First-principles data

According to r2SCAN with HSE06 band edges, a GdSi contact on AlAs (001) (remark: this method failed a lab check: a barrier's change between two contacts on one III–V crystal; this method failed a lab check: a barrier's change between two nitrides or other such compounds on Si or Ge; 4f levels left out) has an n-SBH of 0.39 eV and a p-SBH of 1.60 eV.